Simulation summary

SevenNet-l3i5 (machine-learned potential) gives Cd₂Pb₃S₅ in C2/m a unit cell volume of 492.1 Å³ and a number of formula units Z of 2.
PET-OMat-S (machine-learned potential) gives Zn₃HgSeS₃ in Pmm2 a unit cell volume of 180.6 Å³ and a number of formula units Z of 1.
SCAN gives Ti2CO in P-3m1 a unit cell volume (12 atoms) of 119.8 Å³ and a volume per atom of 9.985 Å³.
DFT (PBEsol) predicts that Hf₂CaBaO₆ in P4/mmm has a unit cell volume of 140.4 Å³ and a number of formula units Z of 1.
HSE06 hybrid DFT predicts that fergusonite neodymium niobate has a unit cell volume (Z = 4) of 319.9 Å³ and a volume per atom of 13.33 Å³.
r2SCAN meta-GGA predicts that Li₂Sb in P6̄2c has a unit cell volume (18 atoms) of 356.0 Å³.
DFT-LDA predicts that hafnium silicate (HfSiO₄) in F4̄3m has a unit cell volume of 543.1 Å³, a number of atoms in the cell of 24 and a volume per atom of 22.63 Å³.
PET-OMat-S (machine-learned potential) gives YPd2B2C in I4/mmm a unit cell volume of 153.3 Å³ and a number of formula units Z of 2.
PET-MAD-S 1.6 (machine-learned potential) gives Rb₂ClBr in P4/mmm a unit cell volume of 156.1 Å³ and a number of formula units Z of 1.
DFT (PBE) gives SnNbSr₂O₆ in P4/mmm a unit cell volume (10 atoms) of 139.5 Å³.
HSE03 gives CoZr₃ in Cmcm a unit cell volume (16 atoms) of 316.4 Å³.
r2SCAN meta-GGA predicts that chalcopyrite ZnSnN2 in I-42d has a unit cell volume (16 atoms) of 215.6 Å³ and a volume per atom of 13.48 Å³.
DFT (PBE) predicts that Ge₃C in P4̄m2 has a unit cell volume of 70.33 Å³ and a number of formula units Z of 1.
DFT (PBEsol) predicts that TiAlN2 in Pmmn has a unit cell volume (Z = 2) of 70.79 Å³.
r2SCAN meta-GGA gives ZnHgCdS₃ in P3m1 a unit cell volume of 141.3 Å³ and a number of formula units Z of 1.
PET-MAD-S 1.6 (machine-learned potential) gives ZnNaSH in R3̄m a unit cell volume (hexagonal axes) of 396.4 Å³, a number of atoms in the cell of 24 and a volume per atom of 16.52 Å³.
r2SCAN meta-GGA gives Ag₃Mo in Pmmm a unit cell volume (Z = 1) of 67.09 Å³.
r2SCAN+rVV10 predicts that WO2Cl2 in Fmm2 has a unit cell volume of 412.6 Å³, a number of atoms in the cell of 20 and a volume per atom of 20.63 Å³.
SevenNet-l3i5 (machine-learned potential) gives TaTi₃Si₈ in C222 a unit cell volume of 344.4 Å³ and a number of formula units Z of 2.
r2SCAN meta-GGA predicts that Pb₂AgAu₂Cu₃ in Amm2 has a unit cell volume (Z = 2) of 303.4 Å³ and a volume per atom of 18.97 Å³.
DFT (PBEsol) predicts that ordered AlAs₀.₆Sb₀.₄ in R3m has a unit cell volume (hexagonal axes, 30 atoms) of 758.6 Å³ and a volume per atom of 25.29 Å³.
WC predicts that Mo₂NbHf in P4/mmm has a unit cell volume (4 atoms) of 68.27 Å³.
r2SCAN+rVV10 gives Sr₁₄Ge₁₁N₆ in Pmn2₁ a unit cell volume of 1497 Å³ and a number of atoms in the cell of 62.
rSCAN gives Be3La2As4 in P-6m2 a unit cell volume (9 atoms) of 219.0 Å³.